Calculated properties

crystal & symmetry & system & functional & remark & result \\
\hline
ferroelectric orthorhombic hafnium oxide & - & Ta–H complex (Ta$_{\mathrm{Hf}}$–H$_{\mathrm{i}}$) & HSE & - & pairing energy for Fermi level at the host's own trapped hole's level (isolated defects minus complex) -0.15 eV; pairing energy for Fermi energy at mid-gap (isolated defects minus complex) -0.15 eV; pairing energy for neutral pair from neutral constituents (isolated defects minus complex) 2.48 eV \\
IGZO (InGaZnO$_{4}$) & No. 10 & Ga–Li complex (Ga$_{\mathrm{Zn}}$–Li$_{\mathrm{Zn}}$), an ordered alloy & HSE & - & pairing energy for (Ga$_{\mathrm{Zn}}$-Li$_{\mathrm{Zn}}$)$^{•}$ from Ga$_{\mathrm{Zn}}^{•}$ + Li$_{\mathrm{Zn}}^{×}$ (isolated defects minus complex) 0.09 eV; pairing energy for (Ga$_{\mathrm{Zn}}$-Li$_{\mathrm{Zn}}$)$^{×}$ from Ga$_{\mathrm{Zn}}^{•}$ + Li$_{\mathrm{Zn}}$′ (isolated defects minus complex) 0.45 eV \\
alpha-quartz silica & - & Al–S complex (Al$_{\mathrm{Si}}$–S$_{\mathrm{O}}$) & r²SCAN & Al_Si–S_O(+3) may not be converged; S_O(+2) may not be converged; the host may rearrange around S_O(+2) & pairing energy for (Al$_{\mathrm{Si}}$-S$_{\mathrm{O}}$)$^{•••}$ from Al$_{\mathrm{Si}}^{•}$ + S$_{\mathrm{O}}^{••}$ (isolated defects minus complex) 2.90 eV \\